## In2CrGeSe6 (C2/c)
r2SCAN+rVV10 results
magnetic moment per formula unit: 0.00 μB

## CsGdBeF6 (P2_1/m)
r²SCAN results
net moment m per formula unit: 7.00 μ_B

## MgRuZn3 (P2/m)
r²SCAN results
net magnetic moment: 0.00 μB per formula unit

## L21 ErAg2In
HSEsol results
remark: other calculations of this phase find no net moment
total magnetic moment: 3.07 μB/formula unit

## Mn9Cu2Al5 (I4/mmm)
r²SCAN results
magnetic moment: 3.12 μB/formula unit

## BiMg2O2(PO4) (Cmcm)
r²SCAN results
net moment: 0.00 μB/formula unit

## K2CeTe3O12 (R-3m)
r²SCAN results
magnetic moment per formula unit: 0.00 μB

## Ni2SbP (P2_1/m)
r2SCAN+rVV10 results
net magnetic moment: 0.00 μB per formula unit

## Mn2Co4AlGe (P4/mmm)
r2SCAN+rVV10 results
remark: another spin order may be lower
total spin moment per formula unit: 9.10 μB

## Li3DyAs2 (P-3m1)
r²SCAN results
remark: 4f moments left out
total spin moment: 0.00 μB per formula unit

## Na2Ba6Nb2O9(PO4)2 (P-3m1)
HSE06 results
magnetic moment: 0.00 μB per formula unit

## K4CaMn3F12 (Im-3m)
r2SCAN+U results
total spin moment: 0.00 μB/formula unit

## HfNbZrTiO8 (Pm)
PBE+U results
remark: another spin order may be lower
total magnetic moment per formula unit: 1.00 μB

## LiCrF6 (R-3)
r2SCAN+U results
remark: the magnetic order is undecided
magnetic moment per formula unit: 1.00 μB

## MnIn2SnO6 (R-3)
r2SCAN+U results
magnetic moment per formula unit: 0.00 μB

## PdSn7F32 (P4/mmm)
optB86b-vdW results
total spin moment: 0.00 μB per formula unit

## Fe2In3 (P-3m1)
HSE06 results
remark: another spin order may be lower
net moment per formula unit: 5.12 μB

## Hf2BrCl5 (Amm2)
HSE06+D3 results
net magnetic moment: 0.00 μB per formula unit

## Co3PtCu3 (Imm2)
PBEsol results
remark: another spin order may be lower
magnetic moment per formula unit: 4.99 μB

## K2TlSn3As3 (P3m1)
r²SCAN results
magnetic moment: 0.00 μB/formula unit

## Ti4Mn4VFe3Al4 (P-43m)
AM05 results
remark: doubtful; another spin order may be lower
magnetic moment per formula unit: 11.57 μB

## TiCu2H3 (P4/nmm)
r²SCAN results
magnetic moment per formula unit: 0.00 μB

## SrGd11Cu3ThO24 (P1)
HSE06 results
remark: the magnetic order is undecided
total spin moment per formula unit: 7.00 μB

## rhombohedral Bi2Te3 (R-3m)
r2SCAN+rVV10 results
net magnetic moment: 0.00 μB per formula unit